First-principles data

Within MACE-MPA-0 (machine-learned potential), BaSr2IrO6 (space group C2/m) (remark: doubtful: the cell and its end members may not have kept one structure) is found to have a mixing energy relative to Ba3IrO6 and Sr3IrO6 in the C2/m structure of 55.15 meV/atom.